First-principles data

crystal & space group & system & method & calculated smallest direct gap [eV] \\
\hline
orthorhombic ordered RbO2I0.25Cl0.75 & Imm2, No. 44 & +2% [010] uniaxial strain & HSE & 3.112 \\
Ba2LuBiAu2Te6 & C2/m & - & LDA & 0.914 \\